Simulation summary

Task: estimate the r²SCAN+rVV10 result for SrTe2 in Pnma, orthorhombic.
Answer: gap slope with pressure 26.5 meV/GPa, calculated gap slope with log volume -1.06 eV, calculated least direct gap slope with log volume -0.66 eV and hydrostatic bulk modulus 40.0 GPa

Task: estimate the DFT (r2SCAN) result for BiCdHSr in P4/nmm, tetragonal.
Answer: energy above hull 0.0 meV/atom, cohesive energy 2.44 eV/atom, density 7.01 g/cm³ and formation energy with spin-orbit coupling -0.555 eV/atom

Task: estimate the r²SCAN with HSE06 band edges result for a native nitrogen interstitial in AlGa3N4 in Pm, monoclinic (optimal growth conditions for forming the defect) (remark: further charges may be stable).
Answer: formation energy with Fermi level at valence band top (charge +3) 3.28 eV, formation energy with Fermi level at valence band top (charge +2) 3.38 eV, formation energy with Fermi level at valence band top (charge +1) 3.59 eV, formation energy with Fermi level at valence band top (charge 0) 5.64 eV and formation energy with Fermi level at valence band top (charge -1) 8.03 eV

Task: estimate the hybrid DFT (HSE06) result for Pb2Te5 in P1, triclinic.
Answer: calculated least direct gap 0.45 eV

Task: estimate the hybrid DFT (HSE06) result for BaCrSe3 in Pm-3m, cubic (lattice fixed to that of BaMoSe3).
Answer: density of states within about 0.2 eV of the Fermi level 0.346 states/eV per atom, spin polarisation near the Fermi level 15.16 % and largest spin moment on one atom 2.988 μB

Task: estimate the DFT (r2SCAN) result for Ca6Ge2N in P21/c.
Answer: quadrupole coupling size (N) 0.289 MHz and highest NQR line (N) 0.273 MHz

Q: What does HSE06 + spin-orbit coupling give for electrons in MgSb2Te4 in R-3m?
A: The Seebeck coefficient at 300 K (doping 1e+18 per cm³) is -295 μV/K, the Seebeck coefficient at 300 K (doping 1e+19 per cm³) is -136 μV/K, the Seebeck coefficient at 300 K (doping 1e+20 per cm³) is -91 μV/K and the Seebeck coefficient at 300 K (doping 1e+21 per cm³) is -57 μV/K.

Q: What does RPBE give for the (111) surface of ZrNi4Zn in F-43m (no spin)?
A: The surface energy is 1.68 J/m2.

Task: estimate the r²SCAN+rVV10 result for neptunium(IV) chloride (NpCl4) in I41/amd, tetragonal.
Answer: net magnetic moment 0.60 μB/atom

Task: estimate the B3LYP result for bixbyite-type dithulium trisulfide (r2SCAN-optimized structure) (remark: 4f levels left out).
Answer: calculated band gap 3.62 eV
In the lab, Tm2S3 (cubic) shows a band gap of 2.43 eV.

Task: estimate the DFT (r2SCAN) result for AsIn2N in P-4m2, tetragonal (-2.4% equibiaxial strain in (001)).
Answer: lattice constant a 3.830 Å, lattice constant c 5.709 Å, density 6.315 g/cm³, mean distance to the nearest neighbour 2.316 Å, shortest distance from N to its first shell of neighbours 2.233 Å and longest distance from N to its first shell of neighbours 2.233 Å

Task: estimate the r²SCAN+U result for Mn2O7Ta2 in C2/m, monoclinic.
Answer: vibrational free energy (50 K) 63 meV/atom, vibrational free energy (100 K) 61 meV/atom, vibrational free energy (200 K) 49 meV/atom, vibrational free energy (298 K) 28 meV/atom, vibrational free energy (600 K) -69 meV/atom and vibrational free energy (1000 K) -255 meV/atom